Simulation summary

tetragonal WMnPd₁₄ in P4/mmm, no. 123 by r2SCAN -> magnetisation 0.23 T, spin polarisation at Fermi level -16 %
rhombohedral Cu₂MnCr₃Se₈ in R3̄m, no. 166 by r2SCAN -> magnetisation 0.47 T, spin polarisation at Fermi level 61 %